First-principles data

formula; space group; case; functional; calculated energy of the absorption threshold above the fundamental gap [eV]; n(589 nm); refractive-index anisotropy at 589 nm
Li8Cu8B9C30N9I16; P2; gap: HSE06, wavelength: 589, thickness: 500; an independent-particle absorption spectrum (r2SCAN+rVV10, shifted to HSE06's gap); 0.00; 2.21; 0.269
CdI2-type SiS₂; -; gap: HSE06, wavelength: 589, thickness: 500; an independent-particle absorption spectrum (r2SCAN, shifted to HSE06's gap); 0.96; 2.74; 0.249